DFT results

| Formula | Symmetry | System | experimental value | Functional | Result |
|---|---|---|---|---|---|
| tetragonal strontium disulfide | No. 140 | (101) slab, outermost layer half a layer of Sr, subsurface S, from the bulk band edges | - | DFT (r2SCAN) | surface IP 3.6 eV |
| tetragonal potassium aluminate | No. 92 | - | KAlO2 (cubic, Fd-3m): refractive index = 1.603 (single crystal, at 589 nm) | HSE06+BSE | index of refraction at 589 nm (excitons included) 1.709 |
| orthorhombic AgAlTe₃ | No. 62 | - | - | DFT (r2SCAN) | ΔEf -0.3 eV per atom |
| orthorhombic BaYFe₂O₅ | No. 51 | - | - | r²SCAN+U | C11 240 GPa; C12 161 GPa; C13 68.9 GPa; C22 263 GPa; C23 71.4 GPa; C33 200 GPa |
| orthorhombic ordered In₁.₅Ga₀.₅Sn | No. 65 | - | - | DFT (r2SCAN) | Vzz(Ga) 1.54 ×10²¹ V/m²; asymmetry parameter of the electric field gradient at Ga 0.50; magnitude of the Ga quadrupole coupling constant 6.36 MHz; maximum gallium nuclear quadrupole resonance (NQR) frequency 3.31 MHz; Vzz(Sn) 5.78 ×10²¹ V/m²; asymmetry parameter of the electric field gradient at Sn 0.87 |
| triclinic C₁₁H₇ClFN₃O | No. 2 | - | - | r²SCAN+rVV10 | E above hull 336 meV atom⁻¹; cohesive energy 5.17 eV per atom; mass per unit volume 1.70 g/cm^3 |
| Ag3Bi2SnSe6 | C2/m | - | - | DFT (r2SCAN) | absorptive part of the interband relative permittivity at 3 eV 27; absorptive part of the interband relative permittivity at 5 eV 4.4 |
| monoclinic Cs₂SiB₄O₉ | No. 5 | - | - | hybrid DFT (HSE06) | calculated E_gap 6.4 eV |
| monoclinic La₃Cu₄Ge₂ | No. 12 | - | - | DFT (r2SCAN) | V/N 22 A^3/atom |
| cubic ordered Mg₀.₇₅Zn₀.₂₅S | No. 215 | free carriers (electrons) | - | HSE06+SOC | thermoelectric power (TEP) at 600 K with doping of 1e+18 per cubic centimetre -408 μV K⁻¹; thermoelectric power (TEP) at 600 K with doping of 1e+19 per cubic centimetre -218 μV K⁻¹; thermoelectric power (TEP) at 600 K with doping of 1e+20 per cubic centimetre -73 μV K⁻¹ |
| FeB-type titanium monosilicide | - | +1.6% biaxial strain parallel to (100) | - | vdW-DF2 | lowest optical-branch frequency at the BZ center (negative for an imaginary mode) 149.7 cm-1 |
| rhombohedral Ta₄W | No. 166 | - | - | DFT-PBEsol | lowest optical-branch frequency at the BZ center (negative for an imaginary mode) 130.2 cm-1 |